Simulation summary

MnAuZn2 (space group F-43m) / r2SCAN meta-GGA / formation energy relative to the convex hull 44 meV per atom / cohesive energy per atom 2.58 eV atom⁻¹ / electronic DOS g(EF) 0.33 per eV per atom / band value of the electronic specific heat coefficient 3.12 mJ/(mol K²) / density ρ 10.56 g cm⁻³ / formation energy with SOC -0.198 eV atom⁻¹
Ca₄Pt₃Ag (space group R-3m) / r2SCAN meta-GGA / formation energy relative to the convex hull 30 meV per atom / cohesive energy per atom 4.33 eV atom⁻¹ / electronic DOS g(EF) 0.22 per eV per atom / band value of the electronic specific heat coefficient 4.16 mJ/(mol K²) / density ρ 8.17 g cm⁻³ / formation energy with SOC -0.752 eV atom⁻¹
SrPtGaGe₂ (space group I-4m2) / r2SCAN meta-GGA / formation energy relative to the convex hull 99 meV per atom / cohesive energy per atom 4.21 eV atom⁻¹ / electronic DOS g(EF) 0.24 per eV per atom / band value of the electronic specific heat coefficient 2.85 mJ/(mol K²) / density ρ 8.19 g cm⁻³ / formation energy with SOC -0.575 eV atom⁻¹
ScHfIr2 (space group P4/mmm) / r2SCAN meta-GGA / formation energy relative to the convex hull 30 meV per atom / cohesive energy per atom 7.22 eV atom⁻¹ / electronic DOS g(EF) 0.41 per eV per atom / band value of the electronic specific heat coefficient 3.88 mJ/(mol K²) / density ρ 14.8 g cm⁻³ / formation energy with SOC -1.049 eV atom⁻¹
Zr₂Pd₈Si (space group Immm) / r2SCAN meta-GGA / formation energy relative to the convex hull 89 meV per atom / cohesive energy per atom 5.16 eV atom⁻¹ / electronic DOS g(EF) 0.32 per eV per atom / band value of the electronic specific heat coefficient 8.4 mJ/(mol K²) / density ρ 10.02 g cm⁻³
Au3In2Bi (space group Cmcm) / r2SCAN meta-GGA / formation energy relative to the convex hull 4 meV per atom / cohesive energy per atom 3.08 eV atom⁻¹ / electronic DOS g(EF) 0.30 per eV per atom / band value of the electronic specific heat coefficient 4.32 mJ/(mol K²) / density ρ 12.12 g cm⁻³ / formation energy with SOC -0.185 eV atom⁻¹
Ti₆MoRu₅ (space group Immm) / r2SCAN meta-GGA / formation energy relative to the convex hull 14 meV per atom / cohesive energy per atom 6.15 eV atom⁻¹ / electronic DOS g(EF) 0.42 per eV per atom / band value of the electronic specific heat coefficient 11.9 mJ/(mol K²) / density ρ 8.43 g cm⁻³
YRh₃Si₇ (space group R-3c) / r2SCAN meta-GGA / formation energy relative to the convex hull 5 meV per atom / cohesive energy per atom 5.53 eV atom⁻¹ / electronic DOS g(EF) 0.12 per eV per atom / band value of the electronic specific heat coefficient 3.1 mJ/(mol K²) / density ρ 5.97 g cm⁻³
Sr2RhAl3 (space group P63/mmc) / r2SCAN meta-GGA / formation energy relative to the convex hull 89 meV per atom / cohesive energy per atom 3.77 eV atom⁻¹ / electronic DOS g(EF) 0.50 per eV per atom / band value of the electronic specific heat coefficient 7.08 mJ/(mol K²) / density ρ 4.51 g cm⁻³
TlCuSbS3 (space group Cmcm) / r2SCAN meta-GGA / formation energy relative to the convex hull 85 meV per atom / cohesive energy per atom 3.19 eV atom⁻¹ / electronic DOS g(EF) 0.51 per eV per atom / band value of the electronic specific heat coefficient 7.20 mJ/(mol K²) / density ρ 5.98 g cm⁻³ / formation energy with SOC -0.263 eV atom⁻¹
NbTe4 (space group P4/mcc) / r²SCAN+rVV10 / formation energy relative to the convex hull 18 meV per atom / cohesive energy per atom 3.72 eV atom⁻¹ / electronic DOS g(EF) 0.29 per eV per atom / band value of the electronic specific heat coefficient 3.45 mJ/(mol K²) / density ρ 6.80 g cm⁻³ / formation energy with SOC -0.363 eV atom⁻¹
Y₅Ge₃C (space group P6₃/mcm) / r2SCAN meta-GGA / formation energy relative to the convex hull 34 meV per atom / cohesive energy per atom 5.29 eV atom⁻¹ / electronic DOS g(EF) 0.70 per eV per atom / band value of the electronic specific heat coefficient 14.85 mJ/(mol K²) / density ρ 5.52 g cm⁻³
Zr₃Ru₃Ge₂B (space group P-62m) / r2SCAN meta-GGA / formation energy relative to the convex hull 13 meV per atom / cohesive energy per atom 6.38 eV atom⁻¹ / electronic DOS g(EF) 0.35 per eV per atom / band value of the electronic specific heat coefficient 7.47 mJ/(mol K²) / density ρ 8.79 g cm⁻³
Ir₂CuZn₅ (space group I4/mmm) / r2SCAN meta-GGA / formation energy relative to the convex hull 39 meV per atom / cohesive energy per atom 3.41 eV atom⁻¹ / electronic DOS g(EF) 0.31 per eV per atom / band value of the electronic specific heat coefficient 5.84 mJ/(mol K²) / density ρ 12.1 g cm⁻³ / formation energy with SOC -0.216 eV atom⁻¹
SrIn(BO₃)₂ (space group R-3) / r2SCAN meta-GGA / formation energy relative to the convex hull 105 meV per atom / cohesive energy per atom 5.77 eV atom⁻¹ / electronic DOS g(EF) 0.30 per eV per atom / band value of the electronic specific heat coefficient 7.1 mJ/(mol K²) / density ρ 4.24 g cm⁻³
Hf2IrGa (space group P21/m) / r2SCAN meta-GGA / formation energy relative to the convex hull 4 meV per atom / cohesive energy per atom 6.50 eV atom⁻¹ / electronic DOS g(EF) 0.37 per eV per atom / band value of the electronic specific heat coefficient 3.48 mJ/(mol K²) / density ρ 13.85 g cm⁻³ / formation energy with SOC -0.835 eV atom⁻¹